Simulation summary

GaPtZr₂ [P2₁/m] | DFT-r2SCAN | field gradient Vzz (Ga) 6.14 ×10²¹ V/m² | field gradient's asymmetry (Ga) 0.33 | quadrupole coupling size (Ga) 25.4 MHz | highest NQR line (Ga) 12.9 MHz